DFT results

Formula & Symmetry & Theory & Result \\
\hline
orthorhombic Au$_{6}$AgBi$_{5}$In$_{4}$ & Fmmm, #69 & PET-OMat-S (machine-learned potential) & unit cell volume (64 atoms) 1537 Å³ \\
RhAgTe4 & P2/m & PBEsol & unit-cell volume (Z = 1) 151.2 Å³ \\
tetragonal Mg$_{4}$ZnO$_{5}$ & I4/mmm, #139 & PET-OMat-S+D3(BJ) (machine-learned potential) & volume of the conventional unit cell 189.5 Å³; number of formula units Z 2 \\
SmGa4 & I4/mmm & r²SCAN & conventional cell volume (10 atoms) 196.5 Å³ \\
monoclinic Ca$_{2}$MgPtO$_{6}$ & C2/m, #12 & r²SCAN & cell volume V 231.6 Å³; number of formula units Z 2 \\
Sc3PbC & Pm-3m & PBEsol & unit cell volume 91.71 Å³; number of formula units Z 1 \\
orthorhombic Ru$_{2}$TiAl & Pmma, #51 & r²SCAN & unit cell volume (Z = 2) 110.7 Å³ \\
orthorhombic PtAg$_{14}$Au & Amm2, #38 & r²SCAN & volume of the unit cell (Z = 2) 547.8 Å³ \\
face-centered cubic Pt & - & r²SCAN+rVV10 & conventional cell volume (4 atoms) 60.88 Å³; volume per atom 15.22 Å³ \\
InGaS2 & P-1 & r²SCAN+rVV10 & unit cell volume 177.5 Å³; number of atoms in the cell 8; volume per atom 22.19 Å³ \\
SnS2O7 & P21 & PBE & volume of the conventional unit cell (20 atoms) 365.8 Å³; volume per atom 18.29 Å³ \\
MgAg2Al & Fm-3m & PET-OMAD-S (machine-learned potential) & unit cell volume 266.4 Å³; number of formula units Z 4 \\